Computed values

We ran r²SCAN on orthorhombic La₂Pt₉Ga [Cmmm] and found that its energy above hull is 0.0 meV/atom, its cohesive energy is 6.06 eV/atom, its states at Fermi level is 0.49 per eV per atom, its unenhanced Sommerfeld coefficient is 13.9 mJ/(mol K²), its density is 15.67 g/cm³ and its formation energy with spin-orbit coupling is -0.875 eV/atom.

When ZrCo6Si4 [P-6m2] is calculated with r²SCAN, the energy above hull is 0.0 meV/atom, the cohesive energy is 5.32 eV/atom, the states at Fermi level is 0.44 per eV per atom, the unenhanced Sommerfeld coefficient is 11.4 mJ/(mol K²) and the density is 7.17 g/cm³.

We ran r²SCAN on Zr2AuAl3 [R-3m] and found that its energy above hull is 0.0 meV/atom, its cohesive energy is 4.95 eV/atom, its states at Fermi level is 0.51 per eV per atom, its unenhanced Sommerfeld coefficient is 7.14 mJ/(mol K²), its density is 7.21 g/cm³ and its formation energy with spin-orbit coupling is -0.701 eV/atom.

We ran r²SCAN on orthorhombic Nb₃V₃Pt₂ [Pmm2] and found that its energy above hull is 32 meV/atom, its cohesive energy is 6.03 eV/atom, its states at Fermi level is 0.77 per eV per atom, its unenhanced Sommerfeld coefficient is 14.56 mJ/(mol K²), its density is 10.8 g/cm³ and its formation energy with spin-orbit coupling is -0.450 eV/atom.

When cubic MnCo₁₀B₃ [Fm3̄m] is calculated with r²SCAN, the energy above hull is 78 meV/atom, the cohesive energy is 5.02 eV/atom, the states at Fermi level is 0.88 per eV per atom, the unenhanced Sommerfeld coefficient is 29.0 mJ/(mol K²) and the density is 8.06 g/cm³.

We ran r²SCAN on Sc4Zr2N3S3 [C2/c] and found that its energy above hull is 47 meV/atom, its cohesive energy is 6.27 eV/atom, its states at Fermi level is 0.26 per eV per atom, its unenhanced Sommerfeld coefficient is 7.3 mJ/(mol K²) and its density is 4.77 g/cm³.

We ran r²SCAN on Sc6Ga2O [Fm-3m] and found that its energy above hull is 47 meV/atom, its cohesive energy is 4.68 eV/atom, its states at Fermi level is 0.73 per eV per atom, its unenhanced Sommerfeld coefficient is 15.48 mJ/(mol K²) and its density is 4.21 g/cm³.

When tetragonal Mo₂AlSi [P4mm] is calculated with r²SCAN, the energy above hull is 98 meV/atom, the cohesive energy is 5.17 eV/atom, the states at Fermi level is 0.35 per eV per atom, the unenhanced Sommerfeld coefficient is 3.32 mJ/(mol K²) and the density is 7.09 g/cm³.

When tetragonal Ru₅ZnSi₄ [P4/mmm] is calculated with r²SCAN, the energy above hull is 5 meV/atom, the cohesive energy is 5.74 eV/atom, the states at Fermi level is 0.31 per eV per atom, the unenhanced Sommerfeld coefficient is 7.3 mJ/(mol K²) and the density is 9.03 g/cm³.

We ran r²SCAN on Sc3Ir2Pt [P4/mmm] and found that its energy above hull is 9 meV/atom, its cohesive energy is 6.51 eV/atom, its states at Fermi level is 0.36 per eV per atom, its unenhanced Sommerfeld coefficient is 5.04 mJ/(mol K²), its density is 11.67 g/cm³ and its formation energy with spin-orbit coupling is -1.155 eV/atom.

We ran r²SCAN on tetragonal TiTaPd₆ [P4/mmm] and found that its energy above hull is 73 meV/atom, its cohesive energy is 5.15 eV/atom, its states at Fermi level is 0.74 per eV per atom, its unenhanced Sommerfeld coefficient is 13.84 mJ/(mol K²), its density is 11.95 g/cm³ and its formation energy with spin-orbit coupling is -0.497 eV/atom.

When LaPdZn2Ga [Imm2] is calculated with r²SCAN, the energy above hull is 61 meV/atom, the cohesive energy is 3.36 eV/atom, the states at Fermi level is 0.54 per eV per atom, the unenhanced Sommerfeld coefficient is 6.40 mJ/(mol K²) and the density is 7.60 g/cm³.

We ran r²SCAN on tetragonal YPt₂Sn₂ [P4/nmm] and found that its energy above hull is 123 meV/atom, its cohesive energy is 5.23 eV/atom, its states at Fermi level is 0.49 per eV per atom, its unenhanced Sommerfeld coefficient is 5.75 mJ/(mol K²), its density is 10.94 g/cm³ and its formation energy with spin-orbit coupling is -0.804 eV/atom.

We ran r²SCAN on hexagonal Sc₂Pt₇Al₁₂ [P6̄] and found that its energy above hull is 88 meV/atom, its cohesive energy is 5.30 eV/atom, its states at Fermi level is 0.33 per eV per atom, its unenhanced Sommerfeld coefficient is 16.4 mJ/(mol K²), its density is 8.63 g/cm³ and its formation energy with spin-orbit coupling is -0.965 eV/atom.

We ran r²SCAN on monoclinic Ni₄Rh₂Pt₃ [C2/m] and found that its energy above hull is 35 meV/atom, its cohesive energy is 5.23 eV/atom, its states at Fermi level is 0.95 per eV per atom, its unenhanced Sommerfeld coefficient is 20.16 mJ/(mol K²), its density is 14.43 g/cm³ and its formation energy with spin-orbit coupling is -0.056 eV/atom.

We ran r²SCAN on orthorhombic Ti₂Ir₃Pt₃ [Pmmm] and found that its energy above hull is 3 meV/atom, its cohesive energy is 6.83 eV/atom, its states at Fermi level is 0.43 per eV per atom, its unenhanced Sommerfeld coefficient is 8.08 mJ/(mol K²), its density is 17.9 g/cm³ and its formation energy with spin-orbit coupling is -0.844 eV/atom.

When CuZn5Ga [C2/c] is calculated with r²SCAN, the energy above hull is 79 meV/atom, the cohesive energy is 1.99 eV/atom, the states at Fermi level is 0.21 per eV per atom, the unenhanced Sommerfeld coefficient is 3.36 mJ/(mol K²) and the density is 7.22 g/cm³.

We ran r²SCAN on orthorhombic Mg₁₄HfNb [Amm2] and found that its energy above hull is 97 meV/atom, its cohesive energy is 2.20 eV/atom, its states at Fermi level is 0.51 per eV per atom, its unenhanced Sommerfeld coefficient is 19.4 mJ/(mol K²), its density is 2.90 g/cm³ and its formation energy with spin-orbit coupling is 0.096 eV/atom.

We ran r²SCAN on orthorhombic Ti₄AuZn₃ [Pmma] and found that its energy above hull is 36 meV/atom, its cohesive energy is 3.62 eV/atom, its states at Fermi level is 0.49 per eV per atom, its unenhanced Sommerfeld coefficient is 9.36 mJ/(mol K²), its density is 7.68 g/cm³ and its formation energy with spin-orbit coupling is -0.316 eV/atom.

We ran r²SCAN on orthorhombic Ru₂ZnSi [Cmcm] and found that its energy above hull is 32 meV/atom, its cohesive energy is 5.06 eV/atom, its states at Fermi level is 0.82 per eV per atom, its unenhanced Sommerfeld coefficient is 7.76 mJ/(mol K²) and its density is 9.57 g/cm³.

When orthorhombic La₃NiRu [Pmmn] is calculated with r²SCAN, the energy above hull is 83 meV/atom, the cohesive energy is 4.76 eV/atom, the states at Fermi level is 0.83 per eV per atom, the unenhanced Sommerfeld coefficient is 9.80 mJ/(mol K²) and the density is 7.34 g/cm³.

When orthorhombic YMg₄Ag [Pmma] is calculated with r²SCAN, the energy above hull is 23 meV/atom, the cohesive energy is 2.44 eV/atom, the states at Fermi level is 0.49 per eV per atom, the unenhanced Sommerfeld coefficient is 6.84 mJ/(mol K²) and the density is 3.50 g/cm³.

We ran r²SCAN on Hf2NiRh5 [Pbam] and found that its energy above hull is 3 meV/atom, its cohesive energy is 6.31 eV/atom, its states at Fermi level is 0.69 per eV per atom, its unenhanced Sommerfeld coefficient is 13.12 mJ/(mol K²), its density is 13.17 g/cm³ and its formation energy with spin-orbit coupling is -0.734 eV/atom.

When cubic CuV₂Se₄ [Fd3̄m] is calculated with r²SCAN, the energy above hull is 52 meV/atom, the cohesive energy is 4.11 eV/atom, the states at Fermi level is 0.61 per eV per atom, the unenhanced Sommerfeld coefficient is 10.01 mJ/(mol K²) and the density is 5.67 g/cm³.